Calculated properties

Task: estimate the r2SCAN+rVV10 result for monoclinic Sc3Y3AsS5 in Cm.
Answer: unit cell volume 475.2 Å³ and number of atoms in the cell 24

Q: What does GAM give for tetragonal CdCu2Sr2O2Se2 in I4/mmm?
A: The unit cell volume (18 atoms) is 358.9 Å³.

Task: estimate the r2SCAN+U result for trigonal Nb2CrSr3O9 in P-3m1.
Answer: unit cell volume 188.6 Å³ and number of atoms in the cell 15

Q: What does DFT (PBEsol) give for rhombohedral PtSe in R3m?
A: The unit cell volume (hexagonal axes, 18 atoms) is 339.1 Å³.

Q: What does rVV10 give for TaMoSe4 in Pm?
A: The unit cell volume (6 atoms) is 131.6 Å³ and the volume per atom is 21.93 Å³.

Task: estimate the PET-OMat-S (machine-learned potential) result for SrPb2Te2Se in C2.
Answer: unit cell volume (Z = 4) 826.3 Å³

Task: estimate the DFT (PBEsol) result for InN in P63/mmc.
Answer: unit cell volume 51.44 Å³, number of formula units Z 2 and volume per atom 12.86 Å³

Task: estimate the DFT (r2SCAN) result for orthorhombic In3Au4Si in Pmm2.
Answer: unit cell volume 161.0 Å³ and number of formula units Z 1